Simulation summary

WRuCuAl₅ intermetallic (P4/mmm) by r²SCAN => lowest ω_opt(Γ) (< 0 if imaginary) 115.3 cm⁻¹